Calculated properties

BiSb3Se6 (P21/m, #11) by r2SCAN+rVV10 => mean Bi on-site force constant 74 N/m, mean Sb on-site force constant 94 N/m, mean Se on-site force constant 78 N/m
RbUO2(NO3)3 (R-3c) by DFT-r2SCAN => mean Rb on-site force constant 24 N/m, mean U on-site force constant 806 N/m, mean N on-site force constant 937 N/m, mean O on-site force constant 363 N/m
Ti2Rh6B (Fm-3m) by DFT-r2SCAN => mean Ti on-site force constant 101 N/m, mean Rh on-site force constant 222 N/m, mean B on-site force constant 267 N/m
C14H16N14Zn (C2/m, #12) by r2SCAN+rVV10 => mean Zn on-site force constant 113 N/m, mean C on-site force constant 837 N/m, mean N on-site force constant 705 N/m, mean H on-site force constant 232 N/m
Rb3P6N11 (P4132) by DFT-r2SCAN => mean Rb on-site force constant 38 N/m, mean P on-site force constant 786 N/m, mean N on-site force constant 452 N/m
Lu(CH3ON)2(HCO2)3 (C2, #5) by DFT-r2SCAN => mean N on-site force constant 903 N/m, mean H on-site force constant 240 N/m, mean Lu on-site force constant 233 N/m, mean C on-site force constant 943 N/m, mean O on-site force constant 431 N/m
vanadium selenide (V5Se4) (C2/m, #12) by DFT-r2SCAN => mean V on-site force constant 146 N/m, mean Se on-site force constant 131 N/m
zinc cobalt oxide (ZnCoO3) (C2/c, #15) by r2SCAN+U => mean Zn on-site force constant 181 N/m, mean Co on-site force constant 502 N/m, mean O on-site force constant 251 N/m
Ag2CdSiSe4 (I-42m, #121) by r2SCAN+rVV10 => mean Ag on-site force constant 53 N/m, mean Cd on-site force constant 78 N/m, mean Si on-site force constant 224 N/m, mean Se on-site force constant 134 N/m
BaTiOF4 (Pbcm, #57) by DFT-r2SCAN => mean Ba on-site force constant 85 N/m, mean Ti on-site force constant 450 N/m, mean O on-site force constant 229 N/m, mean F on-site force constant 110 N/m
Mg2VO3 (P-3m1) by r2SCAN+U => mean Mg on-site force constant 188 N/m, mean V on-site force constant 243 N/m, mean O on-site force constant 197 N/m
YScO2Te (P21/m) by DFT-r2SCAN => mean Y on-site force constant 199 N/m, mean Sc on-site force constant 204 N/m, mean O on-site force constant 185 N/m, mean Te on-site force constant 84 N/m
cobalt iron chromium oxide (CoFeCrO4) (Imma, #74) by r2SCAN+U => mean Co on-site force constant 212 N/m, mean Fe on-site force constant 294 N/m, mean Cr on-site force constant 347 N/m, mean O on-site force constant 215 N/m
EuSnTeO6 (P312, #149) by DFT-r2SCAN => mean Eu on-site force constant 101 N/m, mean Sn on-site force constant 411 N/m, mean Te on-site force constant 649 N/m, mean O on-site force constant 190 N/m
dysprosium cobalt gallium selenide (Dy3CoGaSe7) (P63, #173) by DFT-r2SCAN => mean Dy on-site force constant 99 N/m, mean Co on-site force constant 64 N/m, mean Ga on-site force constant 172 N/m, mean Se on-site force constant 109 N/m
Ruddlesden–Popper NaPrTiO4 by DFT-r2SCAN => mean Na on-site force constant 36 N/m, mean Pr on-site force constant 215 N/m, mean Ti on-site force constant 485 N/m, mean O on-site force constant 189 N/m